Simulation summary

Crystal & Space group & Theory & ⟨d⟩ from the Pd site to its 4 NNs [Å] \\
\hline
NbPdTaTe$_6$ & #8 & r²SCAN+rVV10 & 2.630 \\